Formula  Space group  Theory  Result
ScMgIn6  P4/mmm  r²SCAN  volume of the conventional unit cell (Z = 1) 187.1 Å³; volume per atom 23.39 Å³
orthorhombic AuGaTeSe  I2_12_12_1, orthorhombic  GGA-PBEsol  unit cell volume (Z = 4) 428.7 Å³
monoclinic Y2ScInN4 (yttrium scandium indium nitride)  C2/m, monoclinic  PET-MAD-S 1.6 (machine-learned potential)  unit cell volume 212.8 Å³; number of atoms in the cell 16
Au3PSe  R3m  rev-vdW-DF2  unit cell volume (hexagonal axes) 322.0 Å³; number of formula units Z 3
B2 NiAl  -  GGA-PBE  volume of the conventional unit cell 24.18 Å³; number of atoms in the cell 2
cubic intermetallic NiCu3  Pm-3m, cubic  GGA-PBEsol  unit cell volume 44.09 Å³; number of formula units Z 1; volume per atom 11.02 Å³
orthorhombic intermetallic Ta3NbW2Ag2  Pmm2, orthorhombic  GGA-PBEsol  cell volume V 135.7 Å³; number of formula units Z 1
monoclinic CdHg4ZnTe6 (cadmium mercury zinc telluride)  Cm, monoclinic  Stillinger-Weber (force field)  cell volume V 787.3 Å³; number of formula units Z 2
monoclinic SmTb2YN4 (samarium terbium yttrium nitride)  P2/m, monoclinic  r²SCAN  unit cell volume 121.4 Å³; number of atoms in the cell 8
BaF2  P4/nmm  HISS  unit cell volume 108.8 Å³; number of formula units Z 2; volume per atom 18.14 Å³
trigonal TiTa2W3N6 (titanium tantalum tungsten nitride)  P3m1, trigonal  PET-OMat-S (machine-learned potential)  cell volume V 125.9 Å³; number of formula units Z 1; volume per atom 10.49 Å³
K2RbScI6  R3  SevenNet-l3i5 (machine-learned potential)  cell volume (hexagonal axes) 1502 Å³; number of formula units Z 3; volume per atom 50.06 Å³
tetragonal LiNbO3 (lithium niobium oxide)  P4mm, tetragonal  r²SCAN  unit cell volume (Z = 1) 62.78 Å³
ZrGa2-type TiAl2  -  SevenNet-l3i5 (machine-learned potential)  conventional cell volume 191.4 Å³; number of atoms in the cell 12
tetragonal intermetallic Hf3Ru2Ni  P4/mmm, tetragonal  SOGGA  cell volume V 96.11 Å³; number of formula units Z 1
tetragonal TlNaPb2I6 (thallium sodium lead iodide)  P4/mmm, tetragonal  GGA-PBEsol  unit cell volume 478.0 Å³; number of atoms in the cell 10; volume per atom 47.80 Å³